Calculated properties

When SnGe2SiO8 (P2/m) is calculated with DFT (r2SCAN), the unit cell volume is 114.9 Å³, the number of formula units Z is 1 and the volume per atom is 9.576 Å³.

We ran DFT-PBEsol on Al3AsIn4Sb6 (R3m) and found that its unit cell volume (hexagonal axes, 42 atoms) is 1314 Å³.

We ran DFT-PBEsol on CaCl6In2Sr (R3) and found that its unit cell volume (hexagonal axes, 30 atoms) is 927.0 Å³.

We ran r2SCAN+rVV10 on SiTe6Zn4 (C222) and found that its unit cell volume (22 atoms) is 639.5 Å³ and its volume per atom is 29.07 Å³.